* amorphous Sb34Ge6Se60: r2SCAN+rVV10 (remark: a learned potential made the glass; its conductivities tend to be high) Cahill-Pohl minimum thermal conductivity at 300 K 0.26 W/(m K), Cahill-Pohl minimum thermal conductivity at high temperature 0.27 W/(m K), longitudinal speed of sound 2.25 km/s, transverse speed of sound 1.22 km/s
* tetragonal La2AgGa4Al3 in P-4m2, no. 115: DFT-r2SCAN nearest neighbours (Ga–Al) 2.49 Å, nearest neighbours (Ag–Ga) 2.64 Å, nearest neighbours (La–Al) 3.34 Å
* ZrCoGa5 in P4/mmm: DFT-r2SCAN absorption of a small sphere in water (400 to 700 nm) 11 μm²/μm³, absorption of a small sphere in water (700 to 1350 nm) 5.6 μm²/μm³
* monoclinic CaNiScO4 in P21/c, no. 14: r2SCAN+U formation energy -2.68 eV per atom
* monoclinic Tl2Ac2HfS6 in C2/m, no. 12: DFT-HSE06 calculated least direct gap 2.81 eV, calculated band gap with spin-orbit coupling 2.25 eV, calculated least direct gap with spin-orbit coupling 2.75 eV
* tetragonal Ba2PuS6 in P42/nmc, no. 137: r2SCAN+rVV10 nearest neighbours (S–S) 2.07 Å, nearest neighbours (Pu–S) 2.73 Å, nearest neighbours (Ba–S) 3.23 Å
* ScMn6Ge6 in P6/mmm: DFT-r2SCAN shear modulus 101 GPa, Young's modulus 244 GPa
* Sc3CoP2 in Pnma: DFT-r2SCAN shear modulus 72.8 GPa, Young's modulus 181 GPa, Poisson ratio 0.24, density 4.23 g/cm³, hydrostatic bulk modulus 114 GPa, universal anisotropy index 0.14
* amorphous Ge13Se55Te32: r2SCAN+rVV10 (remark: a learned potential made the glass) harmonic heat capacity (100 K) 0.198 J/(g K), harmonic heat capacity (150 K) 0.229 J/(g K), harmonic heat capacity (200 K) 0.243 J/(g K), harmonic heat capacity (250 K) 0.251 J/(g K), harmonic heat capacity (300 K) 0.255 J/(g K), harmonic heat capacity (400 K) 0.260 J/(g K)
* chloromagnesite (MgCl2), sheared by +5.4% between the [1-100] and [11-20] axes: r2SCAN+D3(BJ) energy relative to the unstrained cell 5.842 meV/atom, shear stress 1.568 GPa
* monoclinic CuCrP2S6 in P21/c, no. 14: DFT-HSE06 calculated band gap 2.31 eV
* monoclinic CaZn2PBr3 in Pm, no. 6: PET-OMAD-S+D3(BJ) (machine-learned potential) (remark: without LO-TO splitting) highest zone-center phonon 375 cm⁻¹
* orthorhombic Y3Th5Co5Si9 in Amm2, no. 38: DFT-r2SCAN density 7.21 g/cm³, energy above competing phases 137 meV/atom, cohesive energy 5.52 eV/atom, states at Fermi level 0.64 per eV per atom
* hexagonal YNb2B6(10-10) surface in P6/mmm, no. 191, 14.1 Å thick: DFT-HSE06 calculated band gap 0.00 eV
* rhombohedral Gd2B in R-3m, no. 166: DFT-PBEsol formation energy 0.06 eV per atom
* orthorhombic Y2Mg3Ga4 in Cmce, no. 64: DFT-r2SCAN electrons per atom (filled shells, Y 4d) 2.2, band centre from the Fermi level (filled shells, Y 4d) -1.79 eV, electrons per atom (filled shells, Ga 4s) 1.3, band centre from the Fermi level (filled shells, Ga 4s) -6.26 eV, electrons per atom (filled shells, Ga 4p) 2.7, band centre from the Fermi level (filled shells, Ga 4p) -2.41 eV
* rock-salt KCl: r2SCAN+rVV10 and r2SCAN electron Frohlich coupling 3.24, electron polaron binding 92 meV, electron polaron mass 0.88 m_e, hole Frohlich coupling 7.88, mean longitudinal polar phonon 27 meV
* trigonal HfCr3Al2C2 in P3m1, no. 156: AM05 formation energy -0.25 eV per atom
* KPuN2 in R-3m: DFT-r2SCAN mean Bader charge (K) 0.78 e, mean Bader charge (Pu) 2.10 e, mean Bader charge (N) -1.44 e
* tetragonal Ti2Ta2In in I4/mmm, no. 139: DFT-PBEsol bulk modulus 140 GPa
* Sn2WO5 in P21/c: r2SCAN+rVV10 electron density of states mass 2.8 m_e, effective density of conduction states at 300 K 1.2e+20 per cm³, distance to the next conduction band 0.00 eV, hole mass 3.1 m_e, hole density of states mass 4.8 m_e, effective density of valence states at 300 K 2.6e+20 per cm³
* Cs3CuSn4 in Pmmn, temperature: 300: DFT-r2SCAN lattice thermal conductivity along c at 300 K by the Boltzmann equation in r2SCAN 0.69 W/(m K)
* rhombohedral BaZn2(AsO4)2 in R-3, no. 148: DFT-r2SCAN vibrational free energy (50 K) 66 meV/atom, vibrational free energy (100 K) 64 meV/atom, vibrational free energy (200 K) 53 meV/atom, vibrational free energy (298 K) 34 meV/atom, vibrational free energy (600 K) -60 meV/atom, vibrational free energy (1000 K) -239 meV/atom
* Mg3PtAl3Sn2 in P-62m: DFT-r2SCAN resistivity times mean free path along worst axis 43.0 ×10⁻¹⁶ Ω m²